TaNbO2N2 (space group P-1, no. 2)
functional: r²SCANh
unit cell volume (12 atoms): 127.3 Å³

HfZrGe2O8 (space group P422, no. 89)
functional: DFT (r2SCAN)
unit cell volume: 122.8 Å³
number of formula units Z: 1

Li4Sc3Zr7Ir8Cu3Sn6Sb4 (space group P2, no. 3)
functional: DFT (r2SCAN)
unit cell volume: 649.2 Å³
number of atoms in the cell: 35

CsLaTi2O6 (space group C2/m, no. 12)
functional: DFT (PBEsol)
unit cell volume (Z = 2): 343.5 Å³